{"formula": "Al2NiTi", "sg": "P4/mmm", "xc": "DFT (r2SCAN)", "modulus of rigidity [GPa]": 85.0, "tensile modulus [GPa]": 213, "Poisson's coefficient ν": 0.25, "mass per unit volume [g/cm3]": 4.82, "inverse volume compressibility [GPa]": 144, "A^U": 1.0}
{"formula": "C10H5ClO3", "sg": "P-1", "xc": "r2SCAN+rVV10", "modulus of rigidity [GPa]": 6.8, "tensile modulus [GPa]": 17.7, "Poisson's coefficient ν": 0.30, "mass per unit volume [g/cm3]": 1.74, "inverse volume compressibility [GPa]": 14.0, "A^U": 3.0}
{"formula": "Cd11Sr", "sg": "I41/amd", "xc": "DFT (r2SCAN)", "modulus of rigidity [GPa]": 26.1, "tensile modulus [GPa]": 67.7, "Poisson's coefficient ν": 0.29, "mass per unit volume [g/cm3]": 7.94, "inverse volume compressibility [GPa]": 54.9, "A^U": 0.13, "experiment": "density = 7.91 g/cm³ (BaCd11 type, X-ray density, X-ray powder diffraction)"}
{"formula": "AuTi4SiN2", "sg": "P-6m2", "xc": "DFT (r2SCAN)", "modulus of rigidity [GPa]": 94.2, "tensile modulus [GPa]": 243, "Poisson's coefficient ν": 0.29, "mass per unit volume [g/cm3]": 7.21, "inverse volume compressibility [GPa]": 191, "A^U": 0.06}
{"formula": "HfNbSn", "sg": "I4/mmm", "xc": "DFT (r2SCAN)", "modulus of rigidity [GPa]": 40.0, "tensile modulus [GPa]": 109, "Poisson's coefficient ν": 0.37, "mass per unit volume [g/cm3]": 10.3, "inverse volume compressibility [GPa]": 134, "A^U": 7.6}
{"formula": "LiNiRhO4", "sg": "Imma", "xc": "r2SCAN+U", "modulus of rigidity [GPa]": 53, "tensile modulus [GPa]": 138}
{"formula": "LaTeF", "sg": "P63/mmc", "xc": "DFT (r2SCAN)", "modulus of rigidity [GPa]": 40.0, "tensile modulus [GPa]": 101, "Poisson's coefficient ν": 0.27, "mass per unit volume [g/cm3]": 6.49, "inverse volume compressibility [GPa]": 72.1, "A^U": 0.09}
{"formula": "Sn7Co3", "sg": "Im-3m", "xc": "DFT (r2SCAN)", "modulus of rigidity [GPa]": 47, "tensile modulus [GPa]": 124}
{"formula": "SrY3Fe4O12", "sg": "Pm", "xc": "r2SCAN+U", "modulus of rigidity [GPa]": 83.1, "tensile modulus [GPa]": 216, "Poisson's coefficient ν": 0.30, "mass per unit volume [g/cm3]": 5.62, "inverse volume compressibility [GPa]": 182, "A^U": 0.15}
{"formula": "MnSeO3", "sg": "P21/c", "xc": "r2SCAN+U", "modulus of rigidity [GPa]": 25, "tensile modulus [GPa]": 67}
{"formula": "Pd4Ni2Co10N3", "sg": "I4/mmm", "xc": "DFT (r2SCAN)", "modulus of rigidity [GPa]": 94, "tensile modulus [GPa]": 246}
{"formula": "MoTiC2", "sg": "R-3m", "xc": "DFT (r2SCAN)", "modulus of rigidity [GPa]": 219, "tensile modulus [GPa]": 531}
{"formula": "InSbS", "sg": "Cm", "xc": "r2SCAN+rVV10", "modulus of rigidity [GPa]": 20.4, "tensile modulus [GPa]": 51.3, "Poisson's coefficient ν": 0.25, "mass per unit volume [g/cm3]": 5.36, "inverse volume compressibility [GPa]": 31.8, "A^U": 1.2}
{"formula": "InAlN2", "sg": "P3m1", "xc": "DFT (r2SCAN)", "modulus of rigidity [GPa]": 81, "tensile modulus [GPa]": 210}
{"formula": "GaZn2Cu3", "sg": "Pmma", "xc": "DFT (r2SCAN)", "modulus of rigidity [GPa]": 51, "tensile modulus [GPa]": 136}
{"formula": "AuNaGe", "sg": "Imm2", "xc": "DFT (r2SCAN)", "modulus of rigidity [GPa]": 25, "tensile modulus [GPa]": 65}
{"formula": "AlCuSi2As4", "sg": "P-42m", "xc": "r2SCAN+rVV10", "modulus of rigidity [GPa]": 48, "tensile modulus [GPa]": 122}
{"formula": "Al3WHf2", "sg": "R-3m", "xc": "DFT (r2SCAN)", "modulus of rigidity [GPa]": 106, "tensile modulus [GPa]": 260, "Poisson's coefficient ν": 0.22, "mass per unit volume [g/cm3]": 9.88, "inverse volume compressibility [GPa]": 154, "A^U": 0.10}
{"formula": "NdS2", "sg": "P21/c", "xc": "DFT (r2SCAN)", "modulus of rigidity [GPa]": 43.2, "tensile modulus [GPa]": 110, "Poisson's coefficient ν": 0.27, "mass per unit volume [g/cm3]": 5.20, "inverse volume compressibility [GPa]": 79.5, "A^U": 0.21, "experiment": "NdS2 (phase not stated): density = 5.36 g/cm³ (x-ray)"}
{"formula": "PdTe", "sg": "R-3m", "xc": "r2SCAN+rVV10", "modulus of rigidity [GPa]": 17, "tensile modulus [GPa]": 46}
{"formula": "Mg6Cu16Si7-type Ni16Zr6Ge7", "xc": "DFT (r2SCAN)", "modulus of rigidity [GPa]": 91.1, "tensile modulus [GPa]": 236, "Poisson's coefficient ν": 0.29, "mass per unit volume [g/cm3]": 8.56, "inverse volume compressibility [GPa]": 190, "A^U": 0.00}
{"formula": "BaAu2SnBi", "sg": "I-4m2", "xc": "r2SCAN+rVV10", "modulus of rigidity [GPa]": 16.0, "tensile modulus [GPa]": 44.3, "Poisson's coefficient ν": 0.39, "mass per unit volume [g/cm3]": 10.4, "inverse volume compressibility [GPa]": 66.6, "A^U": 0.84}
{"formula": "Pt3Nb2Ta", "sg": "Pmma", "xc": "DFT (r2SCAN)", "modulus of rigidity [GPa]": 125, "tensile modulus [GPa]": 322, "Poisson's coefficient ν": 0.29, "mass per unit volume [g/cm3]": 16.3, "inverse volume compressibility [GPa]": 253, "A^U": 0.33}
{"formula": "Ag3Y2La3", "sg": "Immm", "xc": "DFT (r2SCAN)", "modulus of rigidity [GPa]": 19.6, "tensile modulus [GPa]": 51.9, "Poisson's coefficient ν": 0.32, "mass per unit volume [g/cm3]": 6.57, "inverse volume compressibility [GPa]": 49.1, "A^U": 0.56}
{"formula": "ScY3O", "sg": "Pm-3m", "xc": "DFT (r2SCAN)", "modulus of rigidity [GPa]": 37.3, "tensile modulus [GPa]": 94.2, "Poisson's coefficient ν": 0.26, "mass per unit volume [g/cm3]": 4.64, "inverse volume compressibility [GPa]": 65.8, "A^U": 1.2}
{"formula": "Nb2ZrP", "sg": "Cmcm", "xc": "DFT (r2SCAN)", "modulus of rigidity [GPa]": 95.4, "tensile modulus [GPa]": 242, "Poisson's coefficient ν": 0.27, "mass per unit volume [g/cm3]": 7.22, "inverse volume compressibility [GPa]": 172, "A^U": 0.07}
{"formula": "Al4Fe3Mn2", "sg": "P1", "xc": "DFT (r2SCAN)", "modulus of rigidity [GPa]": 58, "tensile modulus [GPa]": 150}
{"formula": "Ga2Ir7La3", "sg": "R-3m", "xc": "DFT (r2SCAN)", "modulus of rigidity [GPa]": 73.7, "tensile modulus [GPa]": 195, "Poisson's coefficient ν": 0.33, "mass per unit volume [g/cm3]": 14.4, "inverse volume compressibility [GPa]": 186, "A^U": 0.17}
{"formula": "ZrNbC2", "sg": "R-3m", "xc": "DFT (r2SCAN)", "modulus of rigidity [GPa]": 198, "tensile modulus [GPa]": 477, "experiment": "Zr0.5Nb0.5C (alloy, Fm-3m): Young's modulus = 451 GPa (before irradiation)"}
{"formula": "C16H23NO8", "sg": "P1", "xc": "r2SCAN+rVV10", "modulus of rigidity [GPa]": 5.0, "tensile modulus [GPa]": 13.2, "Poisson's coefficient ν": 0.32, "mass per unit volume [g/cm3]": 1.47, "inverse volume compressibility [GPa]": 11.5, "A^U": 6.0}
{"formula": "V3CrFe2", "sg": "Cmmm", "xc": "DFT (r2SCAN)", "modulus of rigidity [GPa]": 93.6, "tensile modulus [GPa]": 216, "Poisson's coefficient ν": 0.15, "mass per unit volume [g/cm3]": 6.86, "inverse volume compressibility [GPa]": 104, "A^U": 0.01}
{"formula": "Sn3Ca2O8", "sg": "C2/m", "xc": "DFT (r2SCAN)", "modulus of rigidity [GPa]": 51.3, "tensile modulus [GPa]": 135, "Poisson's coefficient ν": 0.32, "mass per unit volume [g/cm3]": 5.20, "inverse volume compressibility [GPa]": 119, "A^U": 0.74}